First-principles data

Q: What does r2SCAN + spin-orbit coupling give for ZnIn2S4 (P63mc)?
A: The valence spin splitting is 0.00 meV and the conduction spin splitting is 0.00 meV.